Computed values

AgGaSe2 (P42/m) by PET-OMAD-S (machine-learned potential) → elastic stiffness coefficient c11 15.19 GPa, elastic stiffness coefficient c12 1.20 GPa, elastic stiffness coefficient c13 3.94 GPa, elastic stiffness coefficient c33 40.38 GPa, elastic stiffness coefficient c44 -1.60 GPa
hexagonal W3Pt2 (P63/mmc) by PBEsol (remark: doubtful: the cell is unstable against strain in DFT) → elastic stiffness coefficient c11 212.4 GPa, elastic stiffness coefficient c12 300.7 GPa, elastic stiffness coefficient c13 183.6 GPa, elastic stiffness coefficient c33 342.1 GPa, elastic stiffness coefficient c44 70.93 GPa